Calculated properties

Compound & Theory & Interfacial work of separation [J/m^2] & Shortest distance across the interface [Å] & Interface dipole [eV] \\
\hline
xenotime TbPO$_{4}$(100)/fluorite ThO$_{2}$(111) interface & r2SCAN+rVV10 & 0.883 & 2.31 & 1.31 \\